First-principles data

- BePb3S4 (I-42m): vdW-DF2 volume of the unit cell 494.6 Å³, number of atoms in the cell 16
- K5LiO2Po (P4/mmm): r2SCAN+D3(BJ)-ATM volume of the unit cell 259.6 Å³, number of atoms in the cell 9
- C14H9CuN6S (Ama2): r2SCAN+rVV10 volume of the unit cell 1309 Å³, number of formula units Z 4
- tetragonal Ag4Ba2InSn3 (P-4m2): PET-OMAD-S (machine-learned potential) volume of the unit cell (10 atoms) 257.6 Å³
- monoclinic Al2GaInN4 (C2/m): BEEF-vdW volume of the unit cell 159.4 Å³, number of formula units Z 2, volume per atom 9.964 Å³
- tetragonal Ge3NiPt2Ti3 (I-4m2): MACE-MPA-0 (machine-learned potential) volume of the unit cell 308.9 Å³, number of atoms in the cell 18
- trigonal C2Sc3 (P-3m1): rev-vdW-DF2 volume of the unit cell 80.97 Å³, number of atoms in the cell 5
- PbSn3TeSe3 (Amm2): GGA-PBEsol volume of the unit cell (16 atoms) 450.6 Å³, volume per atom 28.16 Å³
- rutile IrO2: r²SCAN volume of the unit cell 63.67 Å³, number of formula units Z 2
- rocksalt CaTe: TM volume of the unit cell 253.8 Å³, number of atoms in the cell 8
- rhombohedral BiO3Ru (R3m): GGA-PBE volume of the unit cell (hexagonal axes) 201.7 Å³, number of formula units Z 3, volume per atom 13.45 Å³
- K2Al2Si3O10·2H2O (Fdd2): r2SCAN+rVV10 volume of the unit cell 2510 Å³, number of atoms in the cell 184
- rhombohedral CaMoO8Tl2W (R3m): r²SCAN volume of the unit cell (hexagonal axes) 667.2 Å³, number of formula units Z 3, volume per atom 17.11 Å³
- tetragonal Ga4LuTi2 (I4/mmm): rMS-RPBEl volume of the unit cell (14 atoms) 243.1 Å³
- Au2Bi (Fd-3m): r²SCAN volume of the unit cell 522.6 Å³, number of formula units Z 8
- trigonal Hf2N4Si (P-3m1): SevenNet-0 (machine-learned potential) volume of the unit cell 93.11 Å³, number of atoms in the cell 7
- tetragonal GeSnTe (P4/nmm): MS-PBEl volume of the unit cell (6 atoms) 157.9 Å³, volume per atom 26.32 Å³
- tetragonal CaO3Ti perovskite: PET-OMAD-S+D3(BJ) (machine-learned potential) volume of the unit cell 216.1 Å³, number of formula units Z 4, volume per atom 10.81 Å³
- cubic Fe3H22Mg4Mn4 (P-43m): r²SCAN volume of the unit cell 248.8 Å³, number of atoms in the cell 33, volume per atom 7.540 Å³
- monoclinic NiS2 (P2_1/c): rVV10 volume of the unit cell 104.0 Å³, number of atoms in the cell 6
- rhombohedral B2Ga3P5 (R3m): r2SCAN+rVV10 volume of the unit cell (hexagonal axes) 498.4 Å³, number of atoms in the cell 30
- tetragonal Pd2RhSn (I-4m2): r²SCAN volume of the unit cell 126.0 Å³, number of formula units Z 2
- orthorhombic GdPt (Pnma): r²SCAN volume of the unit cell 182.2 Å³, number of atoms in the cell 8, volume per atom 22.77 Å³
- reidite (ZrSiO4) (I41/a): r²SCAN volume of the unit cell 236.6 Å³, number of formula units Z 4
- trigonal BaO2Rb2 (P-3m1): r2SCAN+rVV10 volume of the unit cell 121.0 Å³, number of formula units Z 1
- orthorhombic GeS5Sr2Zn (Pbca): r²SCAN volume of the unit cell 1702 Å³, number of formula units Z 8
- rhombohedral Hf7Rh6 (R-3m): MACE-MPA-0 (machine-learned potential) volume of the unit cell (hexagonal axes) 699.6 Å³, number of atoms in the cell 39
- Pb2TiNbO6 (P4/mmm): r2SCAN+rVV10+SOC volume of the unit cell 127.0 Å³, number of atoms in the cell 10
- monoclinic AlNbO4: r2SCANh volume of the unit cell 279.8 Å³, number of formula units Z 4
- tetragonal BrF4K (I4/mcm): GGA-PBE volume of the unit cell 457.0 Å³, number of atoms in the cell 24
- trigonal In4Mg7Sn (P-3m1): r²SCAN volume of the unit cell 280.6 Å³, number of atoms in the cell 12
- δ2-MoN: r²SCAN volume of the unit cell 40.04 Å³, number of formula units Z 2